DFT results

formula & symmetry & case & functional & magnetic-ion character at the poorer band edge in DMFT, set to 0 if gapless or if a wide band determines the gap [%] & electronic heat capacity coefficient by DMFT [mJ/(mol K²)] \\
\hline
Ti$_{4}$GaC$_{3}$ MAX phase & - & - & r2SCAN+DMFT at 600 K with a fixed double counting & 0.00 & 4.40 \\
tetragonal CaIr$_{2}$Ge$_{2}$ & #139 & - & r2SCAN+DMFT at 600 K with a fixed double counting & 0.00 & 2.85 \\
Ni5In & P6/mmm & - & PBEsol+DMFT at 600 K with a fixed double counting & 0.00 & 49.8 \\
Ti2Nb2C3 & R-3m & double counting: fixed, bands: r2scan, kelvin: 600 & r2SCAN+DMFT at 600 K with a fixed double counting & 0.00 & 3.71 \\
rhombohedral LaMg$_{2}$Ni$_{9}$ & #166 & - & r2SCAN+DMFT at 600 K with a fixed double counting & 0.00 & 55.4 \\
cubic La$_{12}$Co$_{6}$Tl & #204 & - & r2SCAN+DMFT at 600 K with a fixed double counting & 0.00 & 40.1 \\
tetragonal Ta$_{5}$Ga$_{3}$ & #140 & - & r2SCAN+DMFT at 600 K with a fixed double counting & 0.00 & 11.04 \\
cubic V$_{3}$In$_{2}$C & #213 & - & PBEsol+DMFT at 600 K with a fixed double counting & 0.00 & 13.62 \\
hexagonal Hf$_{3}$Fe$_{3}$GaGe$_{2}$ & #189 & double counting: fixed, bands: pbesol, kelvin: 600 & PBEsol+DMFT at 600 K with a fixed double counting & 0.00 & 31.5 \\
G-phase Ti$_{6}$Ni$_{7}$Al$_{16}$ & - & - & r2SCAN+DMFT at 600 K with a fixed double counting & 0.00 & 25.2 \\
monoclinic Ti$_{5}$TaC$_{6}$ & #12 & - & PBEsol+DMFT at 600 K with a fixed double counting & 0.00 & 6 \\
orthorhombic ZrTiSi$_{2}$ & #31 & - & r2SCAN+DMFT at 600 K with a fixed double counting & 0.00 & 2.528 \\
rhombohedral Li$_{2}$Co & #166 & - & PBEsol+DMFT at 600 K with a fixed double counting & 0.00 & 25.8 \\
Ti3C & Immm & - & r2SCAN+DMFT at 600 K with a fixed double counting & 0.00 & 9.56 \\
orthorhombic Ti$_{3}$Ni$_{3}$Zn$_{2}$Ga & #38 & - & PBEsol+DMFT at 600 K with a fixed double counting & 0.00 & 14.76 \\
tetragonal Y$_{4}$Fe$_{3}$CoB$_{4}$ & #111 & double counting: fixed, bands: pbesol, kelvin: 600 & PBEsol+DMFT at 600 K with a fixed double counting & 0.00 & 35 \\
Sc12Co6Te & Im-3 & - & PBEsol+DMFT at 600 K with a fixed double counting & 0.00 & 41.4 \\
tetragonal Gd$_{2}$CoAl$_{4}$Sn$_{2}$ & #139 & - & r2SCAN+DMFT at 600 K with a fixed double counting & 0.00 & 4.32 \\
cubic Ti$_{2}$CrMn & #225 & double counting: fixed, bands: r2scan, kelvin: 600 & r2SCAN+DMFT at 600 K with a fixed double counting & 0.00 & 34.4 \\
cubic Zr$_{3}$V$_{3}$C & #227 & - & PBEsol+DMFT at 600 K with a fixed double counting & 0.00 & 21.98 \\
hexagonal Hf$_{2}$ZrNi$_{9}$ & #194 & double counting: fixed, bands: pbesol, kelvin: 600 & PBEsol+DMFT at 600 K with a fixed double counting & 0.00 & 11 \\
cubic V$_{6}$InSn & #200 & double counting: fixed, bands: pbesol, kelvin: 600 & PBEsol+DMFT at 600 K with a fixed double counting & 0.00 & 65.6 \\
rhombohedral Ca$_{2}$Ni$_{5}$Cu$_{12}$ & #166 & - & r2SCAN+DMFT at 600 K with a fixed double counting & 0.00 & 23.4 \\
MnP-type PdSi & Pnma & - & PBEsol+DMFT at 600 K with a fixed double counting & 0.00 & 1.12 \\